| Crystal | Symmetry | Theory | Result |
|---|---|---|---|
| triclinic VAg2TlCl6 | P1, #1 | r2SCAN+U+rVV10 | volume of the conventional unit cell 245.1 Å³; number of formula units Z 1 |
| Mg2STe | P3m1 | PBEsol | volume of the conventional unit cell 220.3 Å³; number of atoms in the cell 8 |
| monoclinic Nb2AsP3 | Cm, #8 | MACE-MPA-0 (machine-learned potential) | volume of the conventional unit cell 197.3 Å³; number of formula units Z 2 |
| monoclinic Ca2Sr2Ba3 | C2/m, #12 | r2SCAN | volume of the conventional unit cell 799.3 Å³; number of formula units Z 2; volume per atom 57.09 Å³ |
| orthorhombic PtMgSi | Pnma, #62 | r2SCAN | volume of the conventional unit cell 192.0 Å³; number of atoms in the cell 12 |
| orthorhombic Rh3CaSi2 | Imma, #74 | r2SCAN | volume of the conventional unit cell 380.9 Å³; number of atoms in the cell 24 |
| tetragonal NaKBr2 | P4/mmm, #123 | PBEsol | volume of the conventional unit cell 124.4 Å³; number of formula units Z 1 |
| cubic WNiSrBaO6 | F-43m, #216 | PBEsol | volume of the conventional unit cell (40 atoms) 498.8 Å³ |
| monoclinic Y2CBr2 | C2/m, #12 | PET-MAD-S 1.6+D3(BJ) (machine-learned potential) | volume of the conventional unit cell (10 atoms) 236.4 Å³ |
| trigonal Sn3Ge2Si | P3m1, #156 | PBEsol+D3(BJ) | volume of the conventional unit cell (Z = 1) 164.8 Å³ |
| monoclinic VFeO3F | Cc, #9 | r2SCAN+U | volume of the conventional unit cell (Z = 4) 249.8 Å³ |
| monoclinic Nb2Rb3AsSe11 | Cc, #9 | optB88-vdW | volume of the conventional unit cell (68 atoms) 2000 Å³ |
| triclinic C4H15B11Br6Ge | P-1, #2 | rVV10 | volume of the conventional unit cell 966.8 Å³; number of formula units Z 2 |
| rhombohedral Zn3Mg2O5 | R3m, #160 | PBE | volume of the conventional unit cell (hexagonal axes, 30 atoms) 369.1 Å³ |
| antifluorite Rb2Te | Fm-3m | LAK | volume of the conventional unit cell (Z = 4) 631.4 Å³; volume per atom 52.62 Å³ |
| monoclinic AgNaBeSiSe4 | C2, #5 | HSE06 | volume of the conventional unit cell 1106 Å³; number of formula units Z 6 |